DFT results

Crystal & Space group & Theory & Volume at 300 K from a machine-learned potential including vibrational effects [Å3/atom] \\
\hline
Cs$_{2}$F$_{6}$MnSr & Fm$\bar{3}$m, No. 225 & a learned potential, at 300 K with vibrations, on a structure that the potential relaxed and DFT didn't & 18.56 \\